{"compound": "Ti2Ge2O7", "space_group": "C2/m", "method": "PBEsol+SOC", "remark": "another spin order may be lower", "net magnetic moment [μB/formula unit]": 0.55}
{"compound": "Na3(CO3)F", "space_group": "R32", "method": "DFT (r2SCAN)", "total magnetic moment per formula unit [Bohr magnetons]": 0.00}
{"compound": "FeTi3S6", "space_group": "P-31c", "method": "DFT (r2SCAN)", "total magnetic moment [μB per formula unit]": 0.00}
{"compound": "ScVO3 (scandium vanadium oxide)", "space_group": "Ibca", "method": "r2SCAN+U+rVV10", "remark": "the magnetic order is undecided", "total spin moment [μB/formula unit]": 2.0}
{"compound": "HoScZn intermetallic", "space_group": "Pnma", "method": "DFT (PBEsol)", "remark": "4f moments left out", "magnetic moment [μB per formula unit]": 0.00}
{"compound": "PoO2", "space_group": "Pbcn", "method": "DFT (r2SCAN)", "total spin moment [μB/formula unit]": 0.00}
{"compound": "Li3Al6O8 (lithium aluminum oxide)", "space_group": "P-3m1", "method": "DFT (r2SCAN)", "net moment [μB/formula unit]": 0.00}
{"compound": "Co2NiBe5 intermetallic", "space_group": "P4/mmm", "method": "DFT (PBEsol)", "total spin moment [μB/formula unit]": 0.00}